First-principles data

Pt2CuAg (R3m) by r²SCAN → ω_p 7.04 eV, v_F,rms 8.55 ×10⁵ m/s, ρ_0λ product 8.63 ×10⁻¹⁶ Ω m², smallest intraband plasma frequency 4.91 eV, Drude plasma energy (maximum over directions) 7.89 eV, ρ × λ (best axis) 6.96 ×10⁻¹⁶ Ω m²
La2GeBi (Cmcm) by r2SCAN+rVV10 → ω_p 2.23 eV, v_F,rms 3.38 ×10⁵ m/s, ρ_0λ product 35.5 ×10⁻¹⁶ Ω m², smallest intraband plasma frequency 1.69 eV, Drude plasma energy (maximum over directions) 2.88 eV, ρ × λ (best axis) 20.3 ×10⁻¹⁶ Ω m²
YSc2Se (Cmcm) by r²SCAN → ω_p 2.30 eV, v_F,rms 2.77 ×10⁵ m/s, ρ_0λ product 27.3 ×10⁻¹⁶ Ω m², smallest intraband plasma frequency 1.29 eV, Drude plasma energy (maximum over directions) 2.90 eV, ρ × λ (best axis) 17.1 ×10⁻¹⁶ Ω m²
Sr2PtAg (P2_1/m) by r²SCAN → ω_p 3.57 eV, v_F,rms 6.03 ×10⁵ m/s, ρ_0λ product 25.1 ×10⁻¹⁶ Ω m², smallest intraband plasma frequency 2.93 eV, Drude plasma energy (maximum over directions) 4.13 eV, ρ × λ (best axis) 19.5 ×10⁻¹⁶ Ω m²
γ′-tetracobalt nitride by r²SCAN → ω_p 3.64 eV, v_F,rms 2.30 ×10⁵ m/s, ρ_0λ product 10.4 ×10⁻¹⁶ Ω m², spin polarisation of the current 1 %
Sr2LaGe6 (P6/mmm) by r²SCAN → ω_p 4.48 eV, v_F,rms 7.20 ×10⁵ m/s, ρ_0λ product 18.4 ×10⁻¹⁶ Ω m², smallest intraband plasma frequency 3.53 eV, Drude plasma energy (maximum over directions) 4.89 eV, ρ × λ (best axis) 16.1 ×10⁻¹⁶ Ω m²
ZrMoSi (I4/mmm) by r²SCAN → ω_p 4.42 eV, v_F,rms 5.30 ×10⁵ m/s, ρ_0λ product 14.2 ×10⁻¹⁶ Ω m², smallest intraband plasma frequency 4.41 eV, Drude plasma energy (maximum over directions) 4.43 eV, ρ × λ (best axis) 13.9 ×10⁻¹⁶ Ω m²
Sc2ZnAl (Fm-3m) by r²SCAN → ω_p 3.58 eV, v_F,rms 3.92 ×10⁵ m/s, ρ_0λ product 16.3 ×10⁻¹⁶ Ω m²
Y2FeRh2Ir2B4 (Fmmm) by r²SCAN → ω_p 2.83 eV, v_F,rms 4.90 ×10⁵ m/s, ρ_0λ product 30.9 ×10⁻¹⁶ Ω m², smallest intraband plasma frequency 2.66 eV, Drude plasma energy (maximum over directions) 2.91 eV, ρ × λ (best axis) 28.7 ×10⁻¹⁶ Ω m²
CaNi2GeSi (I4mm) by r²SCAN → ω_p 5.29 eV, v_F,rms 5.44 ×10⁵ m/s, ρ_0λ product 9.84 ×10⁻¹⁶ Ω m², smallest intraband plasma frequency 5.29 eV, Drude plasma energy (maximum over directions) 5.30 eV, ρ × λ (best axis) 9.13 ×10⁻¹⁶ Ω m²
Sc3MgIr2 (P4/mmm) by r²SCAN → ω_p 4.02 eV, v_F,rms 5.85 ×10⁵ m/s, ρ_0λ product 19.0 ×10⁻¹⁶ Ω m², smallest intraband plasma frequency 3.67 eV, Drude plasma energy (maximum over directions) 4.66 eV, ρ × λ (best axis) 13.5 ×10⁻¹⁶ Ω m²
Ni4FeS4 (I-42m) by r²SCAN → ω_p 2.91 eV, v_F,rms 2.85 ×10⁵ m/s, ρ_0λ product 17.9 ×10⁻¹⁶ Ω m², smallest intraband plasma frequency 2.80 eV, Drude plasma energy (maximum over directions) 2.96 eV, ρ × λ (best axis) 16.6 ×10⁻¹⁶ Ω m²